crystal; space group; method; r2SCAN band gap without spin-orbit coupling [eV]
O4Y2; C2/m, #12; r²SCAN; 4.37
Ag2BaSSe3Ti; P1, #1; r²SCAN; 0.74
AgBiTeSe; P63mc; r²SCAN; 1.06
SrCuSbOSe2; P21/m; r²SCAN; 1.27